According to r2SCAN, ScCo (Cmcm, orthorhombic) has a magnetic moment per atom of 0.00 Bohr magnetons per atom.

At the LDA level, Ni2Cu (P-3m1, trigonal) shows a magnetic moment per atom of 0.25 Bohr magnetons per atom.

At the r2SCAN level, Hf6Cd4Tl2N3 (P-3m1, trigonal) shows a magnetic moment per atom of 0.00 Bohr magnetons per atom.

According to r2SCAN, WPd3Pt12 (P4/mmm, tetragonal) has a magnetic moment per atom of 0.09 Bohr magnetons per atom.

At the r2SCAN level, YHfSi (P4/nmm) (remark: the magnetic order is undecided) shows a magnetic moment per atom of 0.01 Bohr magnetons per atom.

According to r²SCANh, FeCr2O4 (Fd-3m) (remark: in its own antiferromagnetic order) has a magnetic moment per atom of 0.00 Bohr magnetons per atom. Measurements on FeCr2O4 (Fd-3m) find a saturation moment per atom of 0.11 μB (spinel).

At the r2SCAN level, Sr2Rh3 (R-3m, rhombohedral) shows a magnetic moment per atom of 0.00 Bohr magnetons per atom.

At the r2SCAN level, BaCaMg2Rh (P4/mmm, tetragonal) shows a magnetic moment per atom of 0.00 Bohr magnetons per atom.

At the r²SCAN+U+rVV10 level, AlMoO3 (P21/m, monoclinic) shows a magnetic moment per atom of 0.00 Bohr magnetons per atom.

According to r2SCAN, ScTiAl (P63/mmc) has a magnetic moment per atom of 0.61 Bohr magnetons per atom.

At the r2SCAN level, Ac2Pd5Au (P4/mmm) shows a magnetic moment per atom of 0.00 Bohr magnetons per atom.

According to r²SCAN+rVV10, Sr12Pb4Po3Te13 (R3m) has a magnetic moment per atom of 0.00 Bohr magnetons per atom.

According to HSE06, Cd3Te2S (P3m1, trigonal) has a magnetic moment per atom of 0.00 Bohr magnetons per atom.

According to r²SCAN+U, CuV2O6 (P-1, triclinic) (remark: the magnetic order is undecided) has a magnetic moment per atom of 0.11 Bohr magnetons per atom.

According to r2SCAN, Ba2Ru3O10 (C2/m, monoclinic) has a magnetic moment per atom of 0.01 Bohr magnetons per atom.

According to r²SCAN+U, HgMn(SeO4)2 (C2/m, monoclinic) has a magnetic moment per atom of 0.00 Bohr magnetons per atom.

According to r2SCAN, Sr2RhZrO6 (Fm-3m, cubic) has a magnetic moment per atom of 0.10 Bohr magnetons per atom.

At the r²SCAN+SOC level, Ti2FeCoAl8 (I4/mmm, tetragonal) shows a magnetic moment per atom of 0.08 Bohr magnetons per atom.

At the r2SCAN level, Ti4MnFe3 (P4/mmm, tetragonal) shows a magnetic moment per atom of 0.00 Bohr magnetons per atom.

At the HSE06 level, BaZnAsF (P4/nmm, tetragonal) shows a magnetic moment per atom of 0.00 Bohr magnetons per atom.

At the r2SCAN level, Fe6CoMn2Ni3 (P4mm) (on the lattice of Fe6CoPt2Ni3) shows a magnetic moment per atom of 2.32 Bohr magnetons per atom.

According to r2SCAN, La2MnIr4Si3 (P-4m2, tetragonal) has a magnetic moment per atom of 0.00 Bohr magnetons per atom.

According to r2SCAN, fluoborite (Mg3(BO3)F3) has a magnetic moment per atom of 0.00 Bohr magnetons per atom.

According to r2SCAN, CuCdPdO4 (Imma) has a magnetic moment per atom of 0.00 Bohr magnetons per atom.

At the r2SCAN level, SiC (R-3, rhombohedral) shows a magnetic moment per atom of 0.00 Bohr magnetons per atom.

At the r²SCAN+rVV10 level, Al2HfTe5 (Cmcm, orthorhombic) shows a magnetic moment per atom of 0.00 Bohr magnetons per atom.

At the r2SCAN level, Sr2SnWO6 (R-3) shows a magnetic moment per atom of 0.00 Bohr magnetons per atom.

At the r²SCAN+U level, InMoF6 (R-3, rhombohedral) (remark: the magnetic order is undecided) shows a magnetic moment per atom of 0.38 Bohr magnetons per atom.

According to r²SCAN+U, MgV2O4 (P1, triclinic) has a magnetic moment per atom of 0.19 Bohr magnetons per atom.

At the HSE06 level, Co3Pd4Ni (Pmm2) (-1% uniaxial strain along [010]) shows a magnetic moment per atom of 1.08 Bohr magnetons per atom.

At the r²SCAN+U level, ZnMnTeO6 (P42nm, tetragonal) shows a magnetic moment per atom of 0.33 Bohr magnetons per atom.

According to r²SCAN+U, FeV(PO4)2 (P21/m) has a magnetic moment per atom of 0.00 Bohr magnetons per atom.